Calculated properties

With r2SCAN, we obtain for CsRbCaH4 in I4mm an E above hull of 6 meV atom⁻¹, a cohesive energy E_c of 2.27 eV/atom and a density of 2.79 g/cc. Calculations on ordered Cd₀.₈Zn₀.₂S in R3m with r2SCAN yield a mean Bader basin volume V_Bader of Cd of 20.4 Å3, a mean Bader basin volume V_Bader of Zn of 14.5 Å3 and a mean Bader basin volume V_Bader of S of 29.2 Å3.